[r2SCAN+U] sodium strontium molybdenum oxide Na3Sr2MoO6 [C2/m, monoclinic]: magnitude of e²qQ/h at the Mo site = 8.14 MHz, Mo NQR frequency ν_NQR (highest line) = 2.39 MHz
[DFT (r2SCAN)] barium zinc hydride BaZnH4 [I41/amd, tetragonal]: energy above hull (E_hull) = 38 meV/atom, E_coh = 2.56 eV/atom, density = 4.10 g/cm3
[hybrid DFT (HSE06)] PbBi3Fe3TiO12 [P1, triclinic], neutral Vac_O defect (site 12 of 12), 40-atom simulation cell, with respect to the elemental phases (remark: not the ground state; doubtful: it includes the strain energy of another functional's geometry): defect formation enthalpy ΔH_f = 4.31 eV
[DFT-PBEsol] Ba2Ni2Sn intermetallic [C2/c, monoclinic]: calculated band gap = 0.00 eV
[DFT (r2SCAN)] Sc4Ni2CuZn intermetallic [R-3m, rhombohedral]: DOS(E_F) = 0.63 per eV per atom
[hybrid DFT (HSE06)] sodium silver calcium chloride Na2Ag2CaCl6 [C2/m, monoclinic]: calculated E_g (direct) = 4.77 eV, calculated electronic band gap E_g with SOC included = 4.57 eV
[DFT (r2SCAN)] amorphous Ca60Al20Ga20 (remark: a learned potential made the glass; this method failed its lab check): total thermal conductivity k (100 K) = 1.19 W/(m K), total thermal conductivity k (150 K) = 1.66 W/(m K), total thermal conductivity k (200 K) = 2.12 W/(m K), total thermal conductivity k (250 K) = 2.57 W/(m K), total thermal conductivity k (400 K) = 3.96 W/(m K), total thermal conductivity k (500 K) = 4.92 W/(m K)
[DFT (r2SCAN)] LaY2Mg intermetallic [P4/mmm, tetragonal]: elastic stiffness constant C11 = 58.3 GPa, elastic stiffness constant C12 = 11.8 GPa, elastic stiffness constant C13 = 34.3 GPa, elastic stiffness constant C33 = 44.3 GPa, elastic stiffness constant C44 = 40.2 GPa, elastic stiffness constant C66 = 32.9 GPa